AgBaNpO<sub>5</sub> (C2/c, no. 15) by r2SCAN shifted to the HSE06 gap + SOC -> calculated offset of the absorption onset above the band gap 0.04 eV, direct-transition absorption onset at α = 10 × 10⁴ cm⁻¹ 2.96 eV, direct absorption coefficient at 589 nm 0.00 per μm, photovoltaic efficiency limit of a 0.5 μm film from direct optical transitions 16.4 %